Simulation summary

| Crystal | Symmetry | System | Functional | Remark | Result |
|---|---|---|---|---|---|
| NbTlOBr4 | C2 | - | r²SCAN+rVV10 and r²SCAN | signs depend on the cell's orientation | piezoelectric strain coefficient d14 -2.2 pC/N; piezoelectric strain coefficient d16 2.8 pC/N; piezoelectric strain coefficient d21 -5.1 pC/N; piezoelectric strain coefficient d22 21.8 pC/N; piezoelectric strain coefficient d23 -5.4 pC/N; piezoelectric strain coefficient d25 -0.7 pC/N |
| Sn6Au3Sr2 | P-62m | - | r²SCAN | - | plasma frequency ωp 3.38 eV; √⟨v_F²⟩ 5.91 ×10⁵ m/s; ρ·λ 27.2 ×10⁻¹⁶ Ω m²; minimum unscreened plasma frequency 2.98 eV; largest principal plasma frequency 4.07 eV; ρ0λ along the best axis 19.2 ×10⁻¹⁶ Ω m² |
| GdP5 | P2_1/m | T/K = 300 | r²SCAN | - | upper cut-off frequency enclosing 50% of the integrated spectral thermal conductivity κ(ω) 51 1/cm; upper cut-off frequency enclosing 90% of the integrated spectral thermal conductivity κ(ω) 131 1/cm |
| In6ZrLa | P4/mmm | - | r²SCAN | - | reflectance (λ = 450 nm) 62 %; reflectance (λ = 550 nm) 67 %; reflectance (λ = 633 nm) 65 %; reflectance (λ = 650 nm) 65 % |
| chalcopyrite GaAgTe2 | - | - | r²SCAN+rVV10 | - | lattice thermal conductivity along the most conductive direction at 300 K (BTE, r2SCAN) 1.59 W/m-K |
| AlCuNi2 | I4/mmm | - | WC | - | mean atomic volume 11.2 Å³/atom |
| Au2AgPd | Fm-3m | - | r²SCAN | - | enthalpy of formation -0.09 eV/atom |
| Sn2InRh | Cmcm | - | r²SCAN | - | Rh 4d partial density of states at the Fermi level per eV per Rh atom 0.52; In 5s partial density of states at the Fermi level per eV per In atom 0.15; In 5p partial density of states at the Fermi level per eV per In atom 0.15; Sn 5s partial density of states at the Fermi level per eV per Sn atom 0.14; Sn 5p partial density of states at the Fermi level per eV per Sn atom 0.15 |
| GaO | P4_12_12 | - | HSE06 | - | calculated band gap Eg 4.86 eV |
| α-PbO2-type SnO2 | - | palladium dopant on a tin site | the study of a defect (r²SCAN, against HSE06's band edges) | - | defect formation energy at mid-gap under the most favorable growth conditions 1.30 eV |
| HgMgSi2P4 | I-4 | oxygen dopant on a phosphorus site | r²SCAN with HSE06 band edges | further charges may be stable | (1+/1-) charge transition level above the VBM 1.33 eV; (1+/1-) charge transition level below the CBM 0.86 eV |
| CoAgS2 | P6_3/mmc | - | r²SCAN | - | conduction-band effective mass 0.46 mₑ |
| Ni4ZnO5 | C2/m | - | r²SCAN+U | - | dNN(Ni–O) 2.09 Å; dNN(Zn–O) 2.11 Å |
| Rb3SrB2O6 | P-3m1 | - | r²SCAN | - | mean atomic volume 17.7 Å³/atom |
| LiTl2CuSe4 | I-4 | at 300 K | r²SCAN+rVV10 | - | κ_lat (a axis) 2.9 W/m-K; lattice thermal conductivity κl in the b direction 2.9 W/m-K; lattice thermal conductivity κl in the c direction 2.6 W/m-K |
| ZrLiRbF6 | P312 | - | HSE06 | - | calculated band gap Eg 9.42 eV |
| ZnCaBaP2 | Cmc2_1 | calcium vacancy, at the allowed chemical potentials that minimize its formation energy | r²SCAN+rVV10 with HSE06 band edges | further charges may be stable | formation energy for EF in the middle of the band gap 1.77 eV |
| Ni2MgO4 | I4_1/a | - | r²SCAN+U | - | energy above hull (E_hull) 33 meV per atom; crystallographic density Dx 4.92 g cm⁻³ |
| AuBiSeS | R3m | - | r²SCAN | - | powder SHG coefficient 9.11 pm/V; largest second-harmonic generation d coefficient for all-parallel polarisations 13.2 pm/V; Miller's rule coefficient Δ 0.015 pm/V |
| L12 Ir3Nb | - | T/K = 300 | r²SCAN | - | median mean free path of heat carriers 43 nm; v_median of heat-carrying phonons 1.9 km/s; median phonon lifetime (heat-carrying modes) 26 ps |
| MoTa3Zr2 | R-3m | - | r²SCAN | - | enthalpy of formation -0.04 eV/atom |
| Re2HgO8 | P-3 | - | r²SCAN+rVV10 | - | mean atoms-in-molecules (AIM) charge on Hg 1.33 e; mean atoms-in-molecules (AIM) charge on Re 2.94 e; mean atoms-in-molecules (AIM) charge on O -0.90 e |
| Al3GaYN5 | Imm2 | +0.5% (100) biaxial strain | r²SCAN+D3(BJ) | - | ⟨ε∞⟩ 5.178; directionally averaged long-wavelength refractive index 2.276 |
| MoW2S6 | P-6m2 | - | r²SCAN+rVV10 shifted to the HSE06 gap | - | calculated absorption edge offset above Eg 0.72 eV; absorption threshold for vertical transitions at α = 10 μm⁻¹ 2.31 eV; direct optical absorption coefficient α at λ = 589 nm 0.37 per μm; maximum theoretical PV efficiency for a 0.5-micrometer-thick absorber (direct absorption only) 13.1 % |
| LaCa2SbO6 | P2_1/c | free holes | r²SCAN + spin-orbit coupling | - | thermoelectric power at 900 K and a carrier density of 1e+18 cm⁻³ 813 μV/K; thermoelectric power at 900 K and a carrier density of 1e+19 cm⁻³ 615 μV/K; thermoelectric power at 900 K and a carrier density of 1e+20 cm⁻³ 417 μV/K; thermoelectric power at 900 K and a carrier density of 1e+21 cm⁻³ 224 μV/K |
| MgCaGeO4 | Pnma | negative charge carriers (e⁻) | HSE06 + spin-orbit coupling | - | thermoelectric power at 900 K and a carrier density of 1e+18 cm⁻³ -529 μV/K; thermoelectric power at 900 K and a carrier density of 1e+19 cm⁻³ -333 μV/K; thermoelectric power at 900 K and a carrier density of 1e+20 cm⁻³ -152 μV/K |
| BaLiAs | P-6m2 | oxygen dopant on an arsenic site | HSE06 | - | (1+/0) charge transition level above the VBM 1.22 eV; (1+/0) charge transition level below the CBM 0.00 eV |
| GaCuTe2 | R3m | T/K = 300 | r²SCAN+rVV10 | - | cubic anharmonic force as a percentage of the harmonic force at classical thermal displacements 23; percent of heat-carrying phonon scattering due to four-phonon processes 15; tunnelling contribution as a percentage of thermal conductivity 1 |
| Ti4Y2O11 | C2/c | - | r²SCAN | - | optical permittivity ε_opt 4.90; ionic dielectric constant 21.3; real part of the refractive index 2.21; refractive index anisotropy (Δn) 0.144; normal-incidence reflectivity from ε∞ 0.143; electronic dipole polarizability 26.7 Å³ per formula unit |
| chalcopyrite SnZnAs2 | - | (001) biaxial strain, ε∥ = +1%, ε⊥ = 0 | LDA | without LO-TO splitting | highest Γ-point phonon frequency 243 1/cm |
| BeZnSi2N4 | I-4 | small electron polaron | r²SCAN | no self-trapped carrier was found | self-trapping energy 0.00 eV |
| Cr4AuS8 | F-43m | - | r²SCAN | - | crystallographic density Dx 4.53 g cm⁻³ |